{"formula": "NaHF2", "sg": "Pnnm", "xc": "DFT-r2SCAN", "electron Frohlich coupling": 3.96, "electron polaron binding [meV]": 361, "electron polaron mass [m_e]": 1.5, "hole Frohlich coupling": 19.4, "mean longitudinal polar phonon [meV]": 86}
{"formula": "Ba3InS4Cl", "sg": "No. 140", "xc": "r2SCAN+rVV10 and r2SCAN", "electron Frohlich coupling": 2.66, "electron polaron binding [meV]": 67, "electron polaron mass [m_e]": 0.86, "hole Frohlich coupling": 3.29, "hole polaron binding [meV]": 84, "hole polaron mass [m_e]": 1.8}
{"formula": "SrCa2O3", "sg": "P-3m1", "xc": "DFT-r2SCAN", "electron Frohlich coupling": 2.41, "electron polaron binding [meV]": 163, "electron polaron mass [m_e]": 0.94, "hole Frohlich coupling": 3.91, "hole polaron binding [meV]": 271, "hole polaron mass [m_e]": 3.7}
{"formula": "Sr6CdSn(BO3)6", "sg": "No. 148", "xc": "DFT-r2SCAN", "electron Frohlich coupling": 3.08, "electron polaron binding [meV]": 163, "electron polaron mass [m_e]": 1.1, "hole Frohlich coupling": 10.7, "mean longitudinal polar phonon [meV]": 51}
{"formula": "Ca(OH)Cl", "sg": "No. 186", "xc": "DFT-r2SCAN", "electron Frohlich coupling": 2.42, "electron polaron binding [meV]": 117, "electron polaron mass [m_e]": 0.68, "hole Frohlich coupling": 5.91, "mean longitudinal polar phonon [meV]": 47}
{"formula": "cubic CaHfF6", "xc": "DFT-r2SCAN", "electron Frohlich coupling": 4.70, "electron polaron binding [meV]": 254, "electron polaron mass [m_e]": 2.3, "hole Frohlich coupling": 15.0, "mean longitudinal polar phonon [meV]": 50}
{"formula": "zinc beryllium sulfide Zn3BeS4", "sg": "No. 160", "xc": "DFT-r2SCAN", "electron Frohlich coupling": 0.564, "electron polaron binding [meV]": 27, "electron polaron mass [m_e]": 0.25, "hole Frohlich coupling": 1.02, "hole polaron binding [meV]": 50, "hole polaron mass [m_e]": 0.87}
{"formula": "BiO(NO3)", "sg": "No. 54", "xc": "r2SCAN+rVV10 and r2SCAN", "electron Frohlich coupling": 4.67, "electron polaron binding [meV]": 230, "hole Frohlich coupling": 7.07, "mean longitudinal polar phonon [meV]": 46}
{"formula": "MgTa2O6", "sg": "Pbcn", "xc": "DFT-r2SCAN", "electron Frohlich coupling": 4.68, "electron polaron binding [meV]": 396, "mean longitudinal polar phonon [meV]": 79}
{"formula": "InSbS", "sg": "No. 12", "xc": "r2SCAN+rVV10 and r2SCAN", "electron Frohlich coupling": 0.292, "electron polaron binding [meV]": 9.3, "electron polaron mass [m_e]": 0.21, "hole Frohlich coupling": 0.644, "hole polaron binding [meV]": 21, "hole polaron mass [m_e]": 0.75}
{"formula": "RbSnIO6", "sg": "No. 182", "xc": "DFT-r2SCAN", "electron Frohlich coupling": 2.81, "electron polaron binding [meV]": 136, "electron polaron mass [m_e]": 1.1, "mean longitudinal polar phonon [meV]": 47}